r²SCAN run on Cd3Cs2Te4 (space group Ibam, #72) finished: energy of formation = -0.89 eV/atom
r²SCAN run on ferroelectric lithium metatantalate (space group R3c, #161) finished: energy of formation = -2.95 eV/atom; vs experimental value: formation enthalpy = -1419.2 kJ/mol (hexagonal, 298 K)
r2SCAN+rVV10 run on BeHg3Te4 (space group I-42m, #121) finished: energy of formation = -0.22 eV/atom
r²SCAN run on AgNaSe (space group Cmme, #67) (remark: doubtful: it includes the strain energy of another functional's geometry) finished: energy of formation = -0.68 eV/atom
r²SCAN run on BCuTa4 (space group P4/mcc, #124) finished: energy of formation = -0.30 eV/atom
r2SCANh run on B4InLiO10Sr2 (space group P2_1/c, #14) finished: energy of formation = -2.74 eV/atom
r²SCAN run on C3Nb2S3V4 (space group C2/c, #15) finished: energy of formation = -0.87 eV/atom
r2SCAN+rVV10 run on AtSSr (space group C2/m, #12) finished: energy of formation = -1.64 eV/atom
SOGGA11 run on BiIO2Zn (space group I4mm, #107) (remark: doubtful: it relaxed to a cell whose proportions differ from the given one's by over 8%) finished: energy of formation = -0.80 eV/atom
r²SCAN run on NiAlGe (space group F-43m) finished: energy of formation = -0.43 eV/atom
r²SCAN run on As6Ca3Sc2U (space group C2/m, #12) finished: energy of formation = -1.38 eV/atom
BEEF-vdW run on CuInPdTi (space group F-43m, #216) finished: energy of formation = -0.32 eV/atom
GGA-PBEsol run on AlCo4Ga2Ge (space group Pmmm, #47) finished: energy of formation = -0.36 eV/atom
r²SCAN run on Fe4IrMo (space group F-43m, #216) finished: energy of formation = 0.03 eV/atom
r2SCAN+U run on CNa2O7SV (space group P2_1/m, #11) finished: energy of formation = -1.93 eV/atom
r²SCAN run on As4Ca4FKNa4O16 (space group P1, #1) finished: energy of formation = -2.32 eV/atom
HSE run on Ag3Fe2IrNi (space group Cm, #8) finished: energy of formation = 0.15 eV/atom
r2SCAN+rVV10 run on Cl4CuSrTl (space group P2_1/m, #11) finished: energy of formation = -1.76 eV/atom
r²SCAN run on AlW (space group P4/nmm, #129) finished: energy of formation = -0.12 eV/atom
rev-vdW-DF2 run on AlSiTe (space group R-3m, #166) finished: energy of formation = -0.26 eV/atom
OFR2 run on N40Ti33 (space group P4/m, #83) finished: energy of formation = -1.77 eV/atom
DFT-LDA run on Au3Zn (space group P4/mmm) finished: energy of formation = -0.15 eV/atom
GGA-PBEsol run on Ba2PtCuAl4 (space group Amm2) finished: energy of formation = -0.52 eV/atom
r2SCAN+rVV10 run on Cu2PaRb2Se4 (space group C2/m, #12) finished: energy of formation = -1.19 eV/atom
r2SCAN+rVV10 run on Ag2Te3 (space group Immm, #71) finished: energy of formation = 0.05 eV/atom
r2SCAN+U run on BiCuNpO6 (space group Cc, #9) finished: energy of formation = -1.89 eV/atom
TM run on HfSe4Sn (space group Cmmm, #65) finished: energy of formation = -0.71 eV/atom
revTPSS run on chrysoberyl (beryllium aluminium oxide) finished: energy of formation = -3.02 eV/atom; vs experimental value: formation enthalpy = -2280 kJ/mol (298 K)
GGA-PBEsol run on Hg2BiSbAs2 (space group Pm), 1 + 1 superlattice finished: energy of formation = 0.08 eV/atom
r²SCAN run on La4CeTh3N8 (space group R-3m) finished: energy of formation = -1.68 eV/atom
r²SCAN run on BFe6Nb2 (space group I4/mmm, #139) finished: energy of formation = 0.11 eV/atom
r2SCAN+U+rVV10 run on Cr18Si5O33(CH3)5(BO3) (space group R3, #146) finished: energy of formation = -1.90 eV/atom